Simulation summary

formula & space group & system & theory & result \\
\hline
Ge4TeSe3 & R3m & Ge 3d5/2 core level & HSE06 hybrid DFT & binding energy from the valence band top 29.64 eV \\
HfS$_{3}$ & P2$_{1}$/m & Hf(4f7/2) photoemission peak & HSE06 hybrid DFT & binding energy from the valence band top 14.69 eV \\
InGaAs2 & I-42d & Ga 2p3/2 core level & HSE06 hybrid DFT & binding energy from the valence band top 1113.67 eV \\
Pb$_{7}$SnTe$_{8}$ & Fm$\bar{3}$m & Te(3d) photoemission peak, reference: NiTe2, in space group 164 & r2SCAN meta-GGA & binding energy from the valence band top 572.27 eV; binding energy shift -0.35 eV; initial state part of the shift -0.85 eV; screening part of the shift 0.51 eV \\
ordered Hf$_{0.75}$Zr$_{0.25}$O$_{2}$ & I$\bar{4}$2m & O(1s) photoemission peak & HSE06 hybrid DFT & binding energy from the valence band top 526.36 eV \\
ordered Sn$_{0.75}$Ge$_{0.25}$Te & R3m & Te(3d5/2) photoemission peak & HSE06 hybrid DFT & binding energy from the valence band top 569.76 eV \\
tetragonal BaTiO3 & P4mm & Ba 3d5/2 core level & HSE06 hybrid DFT & binding energy from the valence band top 772.60 eV \\
AlWO$_{4}$ & C2/m & Al(2p) photoemission peak, reference: aluminium, in space group 225 & r2SCAN meta-GGA & binding energy from the valence band top 73.15 eV; binding energy shift 0.45 eV; initial state part of the shift -1.50 eV; screening part of the shift 1.95 eV \\